BaMnFeF7 (P2_1/c, no. 14); r²SCAN+U; E_above_hull: 0.0 meV per atom; density ρ: 4.58 g/cm^3
LiTaO3 (Pnma, no. 62); r2SCAN; E_above_hull: 111 meV per atom; cohesive energy per atom: 6.45 eV/atom; density ρ: 7.72 g/cm^3; ΔEf with SOC: -2.831 eV/atom [experiment: LiTaO3 (hexagonal, R3c): formation enthalpy = -1419.2 kJ/mol (298 K); LiTaO3 (trigonal (3m), R3c): density = 7.46 g/cm³ (single crystal)]
Li2CoF4 (C2/m, no. 12); r²SCAN+U; E_above_hull: 20 meV per atom; density ρ: 3.41 g/cm^3
KCuTcCl6 (P-31c, no. 163); r²SCAN+rVV10; E_above_hull: 60 meV per atom; cohesive energy per atom: 3.42 eV/atom; density ρ: 2.94 g/cm^3